Calculated properties

Formula & Symmetry & Functional & Total magnetization [μB per formula unit] \\
\hline
CaCdSi$_2$O$_4$(OH)$_4$ & P1 & r²SCAN & 0.00 \\